According to r2SCAN+rVV10 with HSE06 band edges, the V3Sn(110) (Pm-3n)/BN(110) (F-43m) interface (remark: this method failed a lab check: a barrier's change between two metals on one substrate) has an n-SBH of 3.08 eV and a p-SBH of 2.71 eV.
According to HSE06 + spin-orbit coupling, indium fluoride (In2F3) [C2/m] has a thermopower S (undoped, T = 900 K) of -172 μV/K.